Computed values

tetragonal YTaPt₆ (No. 123), interstitial silicon by r2SCAN meta-GGA → binding energy of a single interstitial Si atom -1.62 eV, volume occupied by a single inserted Si atom 25.2 Å³, ΔM_tot of the cell on adding one Si atom 0.00 μB